DFT results

1. LaMg2VN4 (space group Pmn2_1): DFT-r2SCAN (remark: signs depend on the cell's orientation) piezoelectric charge constant (d15) 2.7 pC/N, piezoelectric charge constant (d24) 16.6 pC/N, piezoelectric charge constant (d31) 6.7 pC/N, piezoelectric charge constant (d32) 1.8 pC/N, piezoelectric charge constant (d33) -7.1 pC/N